Computed values

When CaCu₂In (space group #123) is calculated with GAM, the volume is 21 Å^3/atom.